C₅H₈N₄O₂ (Pca2₁) | r2SCAN+rVV10 | E_f: -0.23 eV atom⁻¹
Fe₂CoSn (F-43m), dilute solid solution of bismuth | r2SCAN meta-GGA | enthalpy of solution of Bi: 1.44 eV | Bi solution enthalpy at saturation: 1.44 eV | Bi impurity relaxation volume Ω_rel: 4.0 Å3
KLaSi(CN2)4 (P21212) | r2SCAN meta-GGA | elastic constant C44: 17.3 GPa | elastic constant C55: 11.3 GPa | elastic constant C66: 34.2 GPa
CuAuLi8 (I41/a), -0.5% biaxial strain in the (001) plane | HSE12s | electronic DOS in a window of about ±0.4 eV centered on the Fermi energy: 0.334 states/eV per atom
BN(0001) [P6₃/mmc]/HfZrO₄(101) [P-1] [baddeleyite (-101)] heterointerface | r2SCAN+rVV10 with HSE06 band edges | valence band offset E_v(BN) − E_v(HfZrO₄): 1.10 eV | conduction band offset E_c(BN) − E_c(HfZrO₄): 1.25 eV
Y₂AgIn₂ (Amm2) | r2SCAN meta-GGA | average interband ε₂ between 800 and 2500 nm: 27
Ca₃Pd₃Tl₂Pb (Amm2) | r2SCAN meta-GGA | E_f: -0.64 eV atom⁻¹
K3ScNb2O8 (P-3m1) | AM05 | calculated bandgap: 3.83 eV